Calculated properties

r2SCAN meta-GGA gives the (111) surface of tetragonal PbTiO₃ [P4mm, no. 99] a surface energy σ of 0.92 J/m^2.